Calculated properties

## orthorhombic cesium praseodymium mercury selenide CsPrHgSe3(010) surface (space group Cmcm)
HSE06, as a correction to r2SCAN+rVV10 results
remark: 4f levels left out
surface IP (HSE06): 3.67 eV
depth of the HSE06 conduction band edge below the vacuum level at the most stable surface: 1.38 eV

## monoclinic Zn2TeI3(10-2) surface (space group P21/c), against: TiO2
HSE06, as a correction to r2SCAN+rVV10 results
surface IP (HSE06): 6.85 eV
surface electron affinity (EA) from the HSE06 hybrid functional: 4.03 eV

## rhombohedral MgNiAl6V8O32(0001) surface (space group R3)
HSE06, as a correction to r2SCAN+rVV10 results
surface IP (HSE06): 10.05 eV
surface electron affinity (EA) from the HSE06 hybrid functional: 7.51 eV